Calculated properties

formula	space group	functional	computed lowest direct bandgap [eV]
Au2CdGeS4	Pmn21	r²SCAN	1.654
IrPbCsH₆	P3m1	LDA	2.219
Mg₃Se₂Te	Imm2	LDA	2.035